Simulation summary

PBEsol run on hexagonal close-packed Tm (remark: 4f moments left out) finished: spin magnetic moment μ_S on the thulium atom = 0.00 Bohr magnetons [experiment: ordered moment = 7 μB (hexagonal, for Tm, neutron diffraction)]